Computed values

1. tetragonal RbScO₂ (I4̄2d): HSE volume of the unit cell 307.1 Å³, number of atoms in the cell 16
2. tetragonal TiNb₂CN₂ (I4/mmm): GAM volume of the unit cell 129.2 Å³, number of formula units Z 2
3. tetragonal VCu (P4/nmm): r²SCAN volume of the unit cell 50.52 Å³, number of formula units Z 2
4. cubic La₃ZnO₄ (P4̄3m): MACE-MPA-0 (machine-learned potential) volume of the unit cell 182.8 Å³, number of formula units Z 1
5. trigonal Be₈Se₃S₅ (P3m1): HSE volume of the unit cell (16 atoms) 245.4 Å³, volume per atom 15.34 Å³
6. tetragonal InSb₂Te (P4/mmm): DFT-LDA volume of the unit cell (4 atoms) 112.6 Å³
7. rhombohedral Hf₂V₃Rh (R3̄m): AM05 volume of the unit cell (hexagonal axes, 18 atoms) 282.5 Å³
8. tetragonal Sr₂HfSnO₆ (I4/m): RPBE volume of the unit cell (20 atoms) 284.5 Å³